Computed values

r2SCAN predicts that LiInF4 (Pbcn) (T = 300 K) has a phonon thermal conductivity along the a axis of 4.3 W/m-K, a κL,b of 1.8 W/m-K and a phonon thermal conductivity parallel to c of 3.6 W/m-K. r2SCAN gives Zn7Ga5 (C2/m) a plasma frequency ωp of 7.89 eV, a vF,rms of 11.8 ×10⁵ m/s, a ρ·λ of 10.2 ×10⁻¹⁶ Ω m², a minimum plasma energy ħω_p of 6.10 eV, a maximum plasma frequency of 8.70 eV and a product of resistivity and electron mean free path along the most favourable axis of 8.57 ×10⁻¹⁶ Ω m². RS-DDH predicts that spinel zinc gallate (Fd-3m) (-0.8% [001] uniaxial strain) has a calculated bandgap of 4.95 eV. r2SCAN predicts that AgZnGa2 (P4/mmm) has an imaginary part of the interband dielectric function at 3 eV of 7.9 and an imaginary part of the interband dielectric function at 5 eV of 2.3. r2SCAN predicts that CuFeCr4Se4S4 (F-43m) (at 300 K) has a cubic anharmonic force as a percentage of the harmonic force at classical thermal displacements of 17, a four-phonon percentage of the total scattering rate of heat-carrying phonons of 7 and a percentage contribution of tunneling to thermal conductivity of 2. TASK gives GaAl4As5 (I-4m2) (remark: doubtful) an effective mass of electrons of 0.30 m0. r2SCAN+rVV10 predicts that LiInSnCl6 (P-31c) has an average Li Bader charge of 0.91 e, an average In Bader charge of 1.75 e, an average Sn Bader charge of 1.40 e and an average Cl Bader charge of -0.68 e. r2SCAN predicts that a β-platinum dioxide(010) slab (Pnnm) (top layer O, then Pt) has a surface energy per unit area of 1.96 J/m^2. r2SCAN gives Cu6ZnIn (Pmm2) (remark: metallic, and in good metals electrons carry most of the heat) a ratio of bulk modulus to shear modulus of 3.51, a longitudinal acoustic velocity of 4.57 km/s, a transverse wave speed cT of 2.08 km/s, a vm of 2.34 km/s, a characteristic Debye temperature Θ of 298 K and a glass limit of κ_lat of 0.88 W/m-K. r2SCAN gives YIr2Al9 (I4_1/amd) a ħω_p (intraband, unscreened) of 2.38 eV, a smallest eigenvalue of the unscreened plasma frequency tensor of 2.02 eV, a lowest plasmon energy ħω_pl of 17.58 eV, a solar absorptance αs (opaque) of 39 %, a visible light transmittance of a 10 nm film of 16 % and a width of the photon-energy range with hyperbolic dispersion of 0.00 eV. r2SCAN+rVV10 shifted to the HSE06 gap gives Mg3HgPo4 (P-43m) a zero-frequency electronic refractive index of 2.90, an electronic dielectric constant of 8.39, a real refractive index (589 nm) of 3.23, a photon energy hν at the 1 per micron onset of direct absorption of 0.93 eV, a calculated excess of the optical onset over the energy gap of 0.04 eV and a photon energy hν at the 10 per micron onset of direct absorption of 1.86 eV. r2SCAN+U+rVV10 predicts that Na5CrBr8 (Cmmm) has a density-of-states mass of conduction electrons of 5.6 m0, a conduction-band effective DOS at room temperature of 3.3e+20 cm⁻³, a splitting between the lowest CB and the next like-spin CB of 0.00 eV, an absolute energy difference between the majority- and minority-spin conduction band edges of 1.60 eV, a hole effective mass of 5.2 m0 and a density of states effective mass of holes of 6.9 m0.